Computed values

HSE06 hybrid DFT gives a neutral Si-on-Ge antisite in Zr2Ti2GeSi in P4mm (24-atom cell) a density of states N(E) averaged over approximately EF ± 0.4 eV of 0.630 states/eV per atom. r2SCAN+rVV10 predicts that La₃S₆Sn in Cmc2₁, no. 36 has a cell volume per atom of 26.5 Å³/atom. r2SCAN+rVV10 predicts that Br₄Cs₂InNa in P2/m, no. 10 has a Cs 5p orbital occupancy per atom of 6.0, a cesium 5p band centre (filled states only, valence band top at zero) of -8.09 eV, an In 5s orbital occupancy per atom of 1.9, an indium 5s band centre (filled states only, valence band top at zero) of -2.34 eV, an In 5p orbital occupancy per atom of 0.9 and a Br 4p orbital occupancy per atom of 5.7. r2SCAN+U predicts that AgF₅Ni in C2/c, no. 15 has a density ρ of 4.71 g cm⁻³. r2SCAN meta-GGA gives NbO₆ScSn in P4₂nm, no. 102 a vibrational free energy at 50 K of 69 meV/atom, a vibrational free energy at 100 K of 68 meV/atom, a vibrational free energy at 200 K of 61 meV/atom, a vibrational free energy at 298 K of 46 meV/atom, a vibrational free energy at 600 K of -34 meV/atom and a vibrational free energy at 1000 K of -196 meV/atom. HSE06 hybrid DFT gives Mg at an interstitial site (Mgᵢ) in o-HfO₂ in Pca2₁, no. 29 (remark: further charges may be stable) a zero-phonon line (ZPL) for hole capture at q = +1 of 5.00 eV, an E_rel (h⁺ capture at q = +1) of 1.40 eV, a ⟨ħω⟩ (h⁺ capture, initial q = +1) of 56 meV, a lower-bound Huang-Rhys factor for capture of a hole by the defect with charge +1 of 25.0, a classical hole capture barrier (q = +1) of 2.31 eV and a PL peak position for radiative hole capture by the +1 charge state of 3.60 eV. r2SCAN meta-GGA gives Au₆In₂Mn in P4₂/mnm, no. 136 a Vzz(Mn) of 1.94 ×10²¹ V/m², an EFG asymmetry parameter η at the Mn site of 0.81, an absolute value of eQV_zz/h at the manganese nucleus of 15.4 MHz and a maximum manganese nuclear quadrupole resonance (NQR) frequency of 4.22 MHz. r2SCAN+rVV10 gives Br₆Cu₂HgK₂ in C2/m, no. 12 an E(VB) − E(VB−1) of 0.10 eV. r2SCAN meta-GGA predicts that PdPt₄V₃ in Pmmm, no. 47 has a mean Bader atomic volume of vanadium of 9.7 Å³, a mean Bader atomic volume of palladium of 14.7 Å³ and a mean Bader atomic volume of platinum of 18.1 Å³. r2SCAN+rVV10 gives Br₂IrTh₂ in R-3m, no. 166 a L* of 55, a redness (a*) of 1, a b* value of -5 and a C* of 5. r2SCAN meta-GGA predicts that LiBiZnF6 in P-31c has a Vzz(F) of 6.87 ×10²¹ V/m² and an EFG asymmetry parameter η at the F site of 0.62. CCSD(T) embedded in RPA+ gives Fᵢ migration in C (diamond-cubic, singly positive) (remark: The program warned of excitonic_instability at the lowest form or on the highest hop, so an electronic state may not be the lowest; At the highest saddle the closed shell isn't the lowest electronic state; If the spin changes on the way, to 2 unpaired electrons, the barrier in HSE06 could be as low as 4.49 eV; The program warned of excitonic_instability; not checked against measurements) a 3D migration barrier of 4.57 eV. r2SCAN meta-GGA gives Al₁₁La₅Ni₆ in Cmmm, no. 65 a cell volume per atom of 18.6 Å³/atom. r2SCAN+rVV10 gives a-Sn₀.₇₇Zn₀.₁₃W₀.₁O₁.₉₇ (remark: a learned potential made the glass) a density ρ of 6.453 g cm⁻³, a modulus of elasticity of 109.605 GPa, a mean coordination of the cations of 5.619, an average bond distance of 2.039 Å and a formation energy E_f of -1.779 eV atom⁻¹. AM05 gives GaIr₂Zn in Fm-3m, no. 225 (remark: without LO-TO splitting) a highest optical phonon frequency at Γ of 228 cm^-1. r2SCAN meta-GGA gives La2IrPt3Sb4 in P-4m2 a density of states at the Fermi level with spin-orbit coupling of 0.40 per eV per atom. r2SCAN meta-GGA gives CuIrSr₃ in Pmmn, no. 59 a position of the reflectivity dip of 470 nm and a R at the reflectance dip of 42 %. PET-OMat-S (machine-learned potential) predicts that CdAs2 in I4122 (-0.75% uniaxial strain along [110]) has a strain energy Es of 0.203 meV/atom and a stress along the uniaxial loading direction (positive for tension) of -0.330 GPa. r2SCAN meta-GGA predicts that O₆RuSr₂Zn in P2₁/c, no. 14 has a cell volume per atom of 12.2 Å³/atom. r2SCAN meta-GGA predicts that Cr₂Se₄Ti in Cm, no. 8 has a bulk elastic modulus of 67 GPa. r2SCAN shifted to the HSE06 gap predicts that Na2InGaF6 in R3 has a n(0) of 1.59, a high-frequency dielectric constant of 2.52, an index of refraction at 589 nm of 1.62, a long-wavelength birefringence of 0.010, a birefringence at 589 nm of 0.019 and an Abbe number Vd of 22. HSE06 hybrid DFT gives Cs₂F₆Tc(0001) surface in P-3m1, no. 164 (outermost layer Cs, subsurface 3 F, from the bulk band edges) a surface ionization energy of 6.57 eV. DFT (PBEsol) predicts that AuIn in I41/amd has a cell volume per atom of 19.8 Å³/atom. r2SCAN meta-GGA gives La2MnGe3 in Fmmm a La 5d partial density of states at the Fermi level per eV per La atom of 0.47, a La 4f partial density of states at the Fermi level per eV per La atom of 0.095, a Mn 3d partial density of states at the Fermi level per eV per Mn atom of 0.70, a Ge 4s partial density of states at the Fermi level per eV per Ge atom of 0.030 and a Ge 4p partial density of states at the Fermi level per eV per Ge atom of 0.15.